Calculated properties

AlRu2Ti (No. 123)
functional: r2SCAN meta-GGA
enthalpy of formation: -0.8 eV atom⁻¹

La2BeN2 (I4/mmm)
functional: r2SCAN+rVV10
enthalpy of formation: -1.3 eV atom⁻¹

V3LiO4 (No. 139)
functional: r2SCAN meta-GGA
enthalpy of formation: -2.4 eV atom⁻¹

RuScCaH6 (No. 216)
functional: r2SCAN meta-GGA
enthalpy of formation: -0.6 eV atom⁻¹